Calculations on MoWC (P-3m1) with MS1 yield a volume of the conventional unit cell of 74.56 Å³ and a number of atoms in the cell of 6.
With SevenNet-0 (machine-learned potential), we obtain for Ba2Mg2O2SeTe (P3m1) a volume of the conventional unit cell of 213.2 Å³, a number of atoms in the cell of 8 and a volume per atom of 26.65 Å³.
Calculations on RhCs3F6 (Fm-3m) with DFT-PBEsol yield a volume of the conventional unit cell of 842.3 Å³ and a number of formula units Z of 4.
Calculations on PbSn (Fm-3m) with LAK yield a volume of the conventional unit cell (8 atoms) of 277.3 Å³.
Calculations on SnCu10Ge (C2/m) with hybrid DFT (HSE06) yield a volume of the conventional unit cell of 313.1 Å³, a number of atoms in the cell of 24 and a volume per atom of 13.05 Å³.
Calculations on monoclinic MnNiLa2O6 with DFT-PBE yield a volume of the conventional unit cell (20 atoms) of 237.0 Å³.
With r²SCAN+SOC, we obtain for WTi4 (R-3m) a volume of the conventional unit cell (hexagonal axes) of 250.6 Å³ and a number of atoms in the cell of 15.
Calculations on ZrHf3O8 (P-4m2) with DFT-PBE yield a volume of the conventional unit cell of 135.7 Å³ and a number of atoms in the cell of 12.